* Sc3In3GaN7 (R3m), +1% biaxial strain in the (0001) plane: DFT (PBEsol) lowest zone-center optical phonon frequency (negative if imaginary) 64.40 cm^-1
* Zr2HfSe3Te3 (P3m1), at 4.5 GPa: MS-PBEl DOS within ~0.2 eV of EF 0.260 states/eV per atom
* SnMg2S4 (Pnma): r2SCAN meta-GGA rms vibrational amplitude of magnesium along a single axis at T = 298 K 0.111 Å, rms vibrational amplitude of tin along a single axis at T = 298 K 0.093 Å, rms vibrational amplitude of sulfur along a single axis at T = 298 K 0.098 Å
* TiPdSe4 (P2/m): r2SCAN+rVV10 stiffness coefficient c44 11.9 GPa, stiffness coefficient c55 12.9 GPa, stiffness coefficient c66 30.7 GPa, stiffness coefficient c15 -8.5 GPa, stiffness coefficient c25 5.2 GPa, stiffness coefficient c35 -0.3 GPa